DFT results

compound; symmetry; theory; result
intermetallic CuAu6Sn; P4/mmm; r2SCAN meta-GGA; "cell volume (Z = 1) 140.4 Å³; volume per atom 17.55 Å³"
NaRhGeO4; P-6; r2SCANh; cell volume (21 atoms) 209.6 Å³
intermetallic VCuAl; P4/nmm; DFT (PBEsol); cell volume (6 atoms) 78.42 Å³
Ca3Mg6Sb2PAs3; P31m; PET-OMAD-S+D3(BJ) (machine-learned potential); "cell volume 345.9 Å³; number of formula units Z 1"
BiTaOF6; P2_1; r2SCAN meta-GGA; cell volume (Z = 2) 283.7 Å³
GaB2PAs2; P3m1; r2SCAN meta-GGA; cell volume (Z = 1) 94.83 Å³
intermetallic V3Ta5; P4/mmm; r2SCAN meta-GGA; "cell volume (Z = 1) 130.8 Å³; volume per atom 16.35 Å³"
calcium vanadium nickel arsenide CaVNiAs2; I-4m2; N12; "cell volume 168.4 Å³; number of formula units Z 2"
vanadium silver silicide VAgSi2; P4/mmm; DFT (PBEsol); cell volume (Z = 1) 57.30 Å³
zirconium cobalt germanide ZrCoGe; P6_3/mmc; DFT (PBEsol); cell volume (6 atoms) 91.28 Å³
calcium lead manganese oxide Ca2PbMnO6; I4/m; DFT (PBE); cell volume (Z = 2) 253.6 Å³
intermetallic Ta6NiAu; Pm-3; r2SCAN meta-GGA; "cell volume 136.0 Å³; number of atoms in the cell 8"
titanium tantalum tin carbide TiTa2SnC4; R3m; PET-OMAD-S (machine-learned potential); "cell volume (hexagonal axes) 269.9 Å³; number of formula units Z 3"
chalcopyrite ZnSnAs2; I-42d; r2SCAN meta-GGA; "cell volume 404.8 Å³; number of atoms in the cell 16"
intermetallic ScPt2In; P4/mmm; PET-MAD-S 1.6 (machine-learned potential); cell volume (Z = 1) 70.89 Å³
LaPS4; P21/c; r2SCAN+rVV10; "cell volume 618.2 Å³; number of atoms in the cell 24; volume per atom 25.76 Å³"